Computed values

r2SCAN run on Cu7CaO12 [No. 204] finished: Ca 3d partial density of states at the Fermi level per eV per Ca atom = 0.016, Cu 3d partial density of states at the Fermi level per eV per Cu atom = 0.34, O 2p partial density of states at the Fermi level per eV per O atom = 0.46
r2SCAN run on Pt6RhZr [No. 123] finished: Zr 4d partial density of states at the Fermi level per eV per Zr atom = 0.19, Rh 4d partial density of states at the Fermi level per eV per Rh atom = 1.80, Pt 5d partial density of states at the Fermi level per eV per Pt atom = 0.78